* orthorhombic Al2ZnGeN4 in Pmn2_1: r²SCAN+rVV10 unit cell volume 173.1 Å³, number of formula units Z 2
* geikielite (MgTiO3) in R-3: r²SCAN+U unit-cell volume (hexagonal axes) 307.8 Å³, number of formula units Z 6
* monoclinic BiRbS2 in C2/c: r²SCAN+rVV10 unit-cell volume (16 atoms) 514.6 Å³, volume per atom 32.16 Å³
* demicheleite-(I) (bismuth sulfide iodide): revTPSS conventional cell volume 372.2 Å³, number of atoms in the cell 12, volume per atom 31.02 Å³
* tetragonal Pb3Si7 in I-4m2: PET-OMat-S (machine-learned potential) cell volume V (20 atoms) 516.6 Å³
* SnGe in F-43m: PW91 unit cell volume 243.7 Å³, number of atoms in the cell 8
* monoclinic Mn3Sm2Sb4S12 in C2/m: r²SCAN+rVV10 conventional cell volume 907.6 Å³, number of atoms in the cell 42, volume per atom 21.61 Å³
* GeScBiTe4 in I-4m2: LDA conventional cell volume (14 atoms) 421.5 Å³, volume per atom 30.11 Å³
* monoclinic ZrHfO3 in C2/m: MACE-MPA-0 (machine-learned potential) volume of the conventional unit cell 267.6 Å³, number of atoms in the cell 20
* AuCu3-type Tl3Y in Pm-3m: PET-OMAD-S (machine-learned potential) cell volume (Z = 1) 102.2 Å³, volume per atom 25.54 Å³
* rutile hafnium dioxide: PBE conventional cell volume 76.46 Å³, number of atoms in the cell 6, volume per atom 12.74 Å³
* spinel Mn ferrite in Fd-3m: PBE+D3 (remark: D3 may have made this false) volume of the conventional unit cell (56 atoms) 591.4 Å³
* orthorhombic ordered Sc0.5Ga0.5N in Pmc2_1: r2SCAN cell volume 102.9 Å³, number of atoms in the cell 8, volume per atom 12.86 Å³
* La4Ir3 in I-43d: PBE unit cell volume 731.6 Å³, number of atoms in the cell 28, volume per atom 26.13 Å³
* trigonal MoNbS3Se in P3m1: GFN1-xTB (tight binding) (remark: doubtful: it relaxed to a cell whose proportions differ from the given one's by over 8%) conventional cell volume 208.0 Å³, number of atoms in the cell 12, volume per atom 17.33 Å³
* hexagonal CoMnGe: PBE conventional cell volume (Z = 2) 74.52 Å³
* tetragonal SnMoW in I4/mmm: r2SCAN cell volume (Z = 4) 224.2 Å³
* Rb2CaCl2Br2 in I4/mmm: r2SCAN unit-cell volume (Z = 2) 494.1 Å³
* hexagonal Al3Rh in P6_3/mmc: r2SCAN volume of the unit cell 121.4 Å³, number of atoms in the cell 8
* Nb2AlC MAX phase in P63/mmc: HSEsol unit cell volume (Z = 2) 113.8 Å³, volume per atom 14.23 Å³
* hexagonal PdTiGe in P-6m2: r2SCAN volume of the unit cell 46.11 Å³, number of atoms in the cell 3
* tetragonal GaNbHf2 in P4/mmm: r2SCAN unit cell volume 76.41 Å³, number of atoms in the cell 4, volume per atom 19.10 Å³
* half-Heusler CoVSb: r2SCAN cell volume V (12 atoms) 196.6 Å³
* Sr2IrGe in R3m: r2SCAN cell volume (hexagonal axes) 397.5 Å³, number of formula units Z 3, volume per atom 33.13 Å³
* rhombohedral NiCo3O6 in R3: SevenNet-l3i5 (machine-learned potential) unit cell volume (hexagonal axes) 273.8 Å³, number of atoms in the cell 30
* rhombohedral Co7NbCe in R-3m: PBE unit-cell volume (hexagonal axes) 718.7 Å³, number of atoms in the cell 54, volume per atom 13.31 Å³
* cubic Sc2AgAu in Fm-3m: MACE-MPA-0 (machine-learned potential) cell volume 320.9 Å³, number of formula units Z 4, volume per atom 20.06 Å³
* trigonal Nb3KRb2O9 in P3m1: r2SCAN cell volume (15 atoms) 202.1 Å³
* zinc-blende GaAs in F-43m: PBEsol cell volume V 181.5 Å³, number of atoms in the cell 8
* orthorhombic TiPt4Si3 in Cmm2: PET-OMat-S (machine-learned potential) (remark: doubtful: the cells may differ in a second way, such as a distortion that only some of them made, so their differences needn't come from the stated change) cell volume 244.8 Å³, number of atoms in the cell 16
* monoclinic Al2PdCuSc2 in C2/m: HSE06 volume of the conventional unit cell (12 atoms) 201.8 Å³
* tetragonal PdLa5Se4 in I4/mmm: r²SCAN+rVV10 cell volume 563.4 Å³, number of formula units Z 2